Crystal, Space group, Functional, Result
Sc2PtAu, Pmc21, r2SCAN meta-GGA, interband contribution to ε2 at 0.5 eV 88; interband contribution to ε2 at 0.75 eV 50; interband contribution to ε2 at 1 eV 32; interband contribution to ε2 at 1.25 eV 20; interband contribution to ε2 at 1.5 eV 16; interband contribution to ε2 at 2 eV 16
La2RhSn4, Amm2, r2SCAN meta-GGA, interband contribution to ε2 at 0.5 eV 41; interband contribution to ε2 at 0.75 eV 36; interband contribution to ε2 at 1 eV 20; interband contribution to ε2 at 1.25 eV 17; interband contribution to ε2 at 1.5 eV 20; interband contribution to ε2 at 2 eV 18
Ta3Au2, I4/mmm, r2SCAN meta-GGA, interband contribution to ε2 at 3 eV 21; interband contribution to ε2 at 5 eV 12
TaNb5Sb2, P-4m2, r2SCAN meta-GGA, interband contribution to ε2 at 0.5 eV 89; interband contribution to ε2 at 0.75 eV 56; interband contribution to ε2 at 1 eV 41; interband contribution to ε2 at 1.25 eV 36; interband contribution to ε2 at 1.5 eV 39; interband contribution to ε2 at 2 eV 27